{"compound": "Ba2InPaO6", "space_group": "Fm-3m", "method": "r2SCAN meta-GGA", "Pa 6d electron count per atom (filled states)": 1.8, "DOS-weighted average of E − E_VBM over occupied Pa 6d states [eV]": -2.88, "Pa 5f electron count per atom (filled states)": 1.6, "DOS-weighted average of E − E_VBM over occupied Pa 5f states [eV]": -1.74, "O 2p electron count per atom (filled states)": 4.9, "DOS-weighted average of E − E_VBM over occupied O 2p states [eV]": -1.84}
{"compound": "YAg6In6", "space_group": "Immm", "method": "r2SCAN meta-GGA", "Y 4d electron count per atom (filled states)": 2.2, "normalized first moment of the occupied Y 4d projected density of states about EF [eV]": -1.90, "Ag 4d electron count per atom (filled states)": 9.8, "normalized first moment of the occupied Ag 4d projected density of states about EF [eV]": -5.32, "In 5s electron count per atom (filled states)": 1.2, "normalized first moment of the occupied In 5s projected density of states about EF [eV]": -5.71}
{"compound": "YPd3Ge2", "space_group": "P6_3/mmc", "method": "r2SCAN meta-GGA", "Y 4d electron count per atom (filled states)": 2.0, "normalized first moment of the occupied Y 4d projected density of states about EF [eV]": -2.64, "Pd 4d electron count per atom (filled states)": 9.3, "normalized first moment of the occupied Pd 4d projected density of states about EF [eV]": -3.51, "Ge 4s electron count per atom (filled states)": 1.4, "normalized first moment of the occupied Ge 4s projected density of states about EF [eV]": -9.14}
{"compound": "Cu3Cr4Te8", "space_group": "Imm2", "method": "r2SCAN meta-GGA", "Cu 3d electron count per atom (filled states)": 9.8, "normalized first moment of the occupied Cu 3d projected density of states about EF [eV]": -2.70, "Cr 3d electron count per atom (filled states)": 4.9, "normalized first moment of the occupied Cr 3d projected density of states about EF [eV]": -2.24, "Te 5s electron count per atom (filled states)": 1.8, "normalized first moment of the occupied Te 5s projected density of states about EF [eV]": -11.43}
{"compound": "Na2Tl2Se3", "space_group": "C2/m", "method": "r2SCAN+rVV10", "Tl 6s electron count per atom (filled states)": 1.6, "DOS-weighted average of E − E_VBM over occupied Tl 6s states [eV]": -5.37, "Tl 6p electron count per atom (filled states)": 1.3, "Se 4p electron count per atom (filled states)": 4.7, "DOS-weighted average of E − E_VBM over occupied Se 4p states [eV]": -2.08}
{"compound": "kapellasite (Cu3Zn(OH)6Cl2)", "method": "r2SCAN+U+rVV10", "Cu 3d electron count per atom (filled states)": 9.2, "DOS-weighted average of E − E_VBM over occupied Cu 3d states [eV]": -3.41, "Zn 3d electron count per atom (filled states)": 10, "DOS-weighted average of E − E_VBM over occupied Zn 3d states [eV]": -4.38, "O 2p electron count per atom (filled states)": 5.1, "DOS-weighted average of E − E_VBM over occupied O 2p states [eV]": -4.10}
{"compound": "Tl2Pb3PaSe6", "space_group": "C2/m", "method": "r2SCAN+rVV10", "Pa 6d electron count per atom (filled states)": 2.4, "Pa 5f electron count per atom (filled states)": 1.8, "DOS-weighted average of E − E_VBM over occupied Pa 5f states [eV]": -0.91, "Se 4p electron count per atom (filled states)": 4.5, "DOS-weighted average of E − E_VBM over occupied Se 4p states [eV]": -3.03}
{"compound": "La3Ga2Si", "space_group": "Pnma", "method": "r2SCAN meta-GGA", "Ga 4p electron count per atom (filled states)": 2.2, "normalized first moment of the occupied Ga 4p projected density of states about EF [eV]": -1.59, "Si 3p electron count per atom (filled states)": 2.8, "normalized first moment of the occupied Si 3p projected density of states about EF [eV]": -2.71}
{"compound": "ScRhGe", "space_group": "Pnma", "method": "r2SCAN meta-GGA", "Ge 4p electron count per atom (filled states)": 3.1, "normalized first moment of the occupied Ge 4p projected density of states about EF [eV]": -3.40}
{"compound": "SrBi3", "space_group": "Immm", "method": "r2SCAN+rVV10", "Bi 6s electron count per atom (filled states)": 1.9, "normalized first moment of the occupied Bi 6s projected density of states about EF [eV]": -10.77, "Bi 6p electron count per atom (filled states)": 3.5, "normalized first moment of the occupied Bi 6p projected density of states about EF [eV]": -2.41}
{"compound": "Pd8In2Sn", "space_group": "C2/m", "method": "r2SCAN meta-GGA", "Sn 5s electron count per atom (filled states)": 1.3, "normalized first moment of the occupied Sn 5s projected density of states about EF [eV]": -8.17, "Sn 5p electron count per atom (filled states)": 2.5, "normalized first moment of the occupied Sn 5p projected density of states about EF [eV]": -4.07}
{"compound": "Rb2Cu3PdF12", "space_group": "R-3m", "method": "r2SCAN+U", "Rb 4p electron count per atom (filled states)": 6.0, "DOS-weighted average of E − E_VBM over occupied Rb 4p states [eV]": -8.28, "Cu 3d electron count per atom (filled states)": 9.1, "DOS-weighted average of E − E_VBM over occupied Cu 3d states [eV]": -2.53, "Pd 4d electron count per atom (filled states)": 7.6, "DOS-weighted average of E − E_VBM over occupied Pd 4d states [eV]": -3.53}
{"compound": "C22H15NOS", "space_group": "P-1", "method": "r2SCAN+rVV10", "N 2p electron count per atom (filled states)": 3.6, "DOS-weighted average of E − E_VBM over occupied N 2p states [eV]": -3.56, "S 3p electron count per atom (filled states)": 3.8, "DOS-weighted average of E − E_VBM over occupied S 3p states [eV]": -4.04}
{"compound": "Sc2Zr4In3", "space_group": "C2/m", "method": "r2SCAN meta-GGA", "Sc 3d electron count per atom (filled states)": 1.8, "normalized first moment of the occupied Sc 3d projected density of states about EF [eV]": -1.24, "Zr 4d electron count per atom (filled states)": 3.1, "normalized first moment of the occupied Zr 4d projected density of states about EF [eV]": -1.33, "In 5s electron count per atom (filled states)": 1.1, "normalized first moment of the occupied In 5s projected density of states about EF [eV]": -5.93}
{"compound": "Ag8In4Ga", "space_group": "Pmm2", "method": "r2SCAN meta-GGA", "Ga 4s electron count per atom (filled states)": 1.4, "normalized first moment of the occupied Ga 4s projected density of states about EF [eV]": -6.26, "Ga 4p electron count per atom (filled states)": 2.3, "normalized first moment of the occupied Ga 4p projected density of states about EF [eV]": -3.18}
{"compound": "AuSnGeAs", "space_group": "R3m", "method": "r2SCAN+rVV10", "Au 5d electron count per atom (filled states)": 9.6, "normalized first moment of the occupied Au 5d projected density of states about EF [eV]": -5.16, "Sn 5s electron count per atom (filled states)": 1.7, "normalized first moment of the occupied Sn 5s projected density of states about EF [eV]": -7.27, "Sn 5p electron count per atom (filled states)": 2.4, "normalized first moment of the occupied Sn 5p projected density of states about EF [eV]": -3.60}